Calculated properties

formula & space group & functional & volume of the conventional unit cell (Z = 1) [Å³] \\
\hline
Mg2ZnAl2 & P2/m & HSEsol+SOC & 91.51 \\